HfPdCuSn2 in I-4m2 by r2SCAN+SOC => volume of the unit cell 192.4 Å³, number of formula units Z 2, volume per atom 19.24 Å³
Cd3O2S in Cc by r2SCAN => conventional cell volume 450.9 Å³, number of atoms in the cell 24
Ta2PtPd in Amm2 by r2SCAN => cell volume (Z = 2) 131.5 Å³, volume per atom 16.44 Å³
Hg3NI3 in Pm by HSE06 => unit cell volume 223.7 Å³, number of atoms in the cell 7, volume per atom 31.96 Å³
InAlAsSb in P4/mmm by PET-MAD-S 1.6 (machine-learned potential) => volume of the unit cell 93.56 Å³, number of formula units Z 1
ordered Ba0.5Ca0.5Al2O4 in Pm by rigid-ion Morse (force field) => unit cell volume 155.5 Å³, number of atoms in the cell 14
KBaBi in F-43m by r2SCAN => volume of the conventional unit cell 585.6 Å³, number of formula units Z 4
In2S3 in Fddd by r2SCAN+rVV10 => unit-cell volume (80 atoms) 1811 Å³
AgZrPO5 in C2/c by MACE-MPA-0 (machine-learned potential) => cell volume V 447.8 Å³, number of formula units Z 4
ordered Hg0.5Cd0.5Te in R-3m by r2SCAN+rVV10 => unit cell volume (hexagonal axes) 332.3 Å³, number of atoms in the cell 12, volume per atom 27.69 Å³
Ba2EuSb2 in P-3m1 by r2SCAN => volume of the conventional unit cell (Z = 1) 211.3 Å³
YMnIr2Al in I-4m2 by BEEF-vdW (remark: not the ground state) => volume of the conventional unit cell (Z = 2) 181.6 Å³